## ZrSeS [#156]
vdW-DF3-opt2 results
ΔHf: -1.50 eV atom⁻¹

## SrAgAu [#187]
r²SCAN results
computed E_gap with SO coupling: 0.00 eV

## LaZn4 [#63], (001) slab, top layer 2 Zn, then LaZn2
r²SCAN results
work function: 4.12 eV

## AgMoF6 [#2]
r2SCAN+U and HSE06 results
ε(0): 6.4

## ordered PbS0.5Se0.5 [#6]
r²SCAN results
a-axis length: 6.091 Å
b-axis lattice constant: 6.092 Å
unit-cell edge length c: 9.595 Å

## C9H9ClCuN5 [#2], (011) slab, top layer H, then H and CH
r2SCAN+rVV10 results
H surface-atom displacement along the outward normal, referenced to the slab center: 0.10 Å

## hexagonal yttrium manganite [#185]
r2SCAN+U results
F_vib(50 K): 64 meV per atom
F_vib(100 K): 63 meV per atom
F_vib(200 K): 55 meV per atom
F_vib(298 K): 40 meV per atom
F_vib(600 K): -44 meV per atom
F_vib(1000 K): -210 meV per atom

## Ag3OF2 [C2/m]
r²SCAN results
ΔE_hull: 44 meV per atom
crystal binding energy relative to isolated atoms: 2.98 eV atom⁻¹
crystal density: 7.41 g/cm3